First-principles data

Task: estimate the r2SCAN result for an isolated Mn solute atom in rhombohedral Rh9WTi2 (R3m).
Answer: enthalpy of solution of Mn -0.72 eV, Mn dissolution enthalpy under solute-saturated conditions 0.22 eV and misfit volume of Mn -0.4 Å^3